First-principles data

Task: estimate the r2SCAN+U result for monoclinic FeSn(PO4)2 (P21/m) (remark: without LO-TO splitting).
Answer: highest-frequency Γ mode without LO–TO splitting 1245 cm-1